- CaYSn2 (space group #123), point defect La_Y, 25% La doping: r2SCAN+SOC density of states within about 0.4 eV of the Fermi level 0.556 states/eV per atom